Measured properties

## SmOs4Sb12 (skutterudite, approximate)
Experimental results
Sommerfeld coefficient: 881 mJ/(mol K²)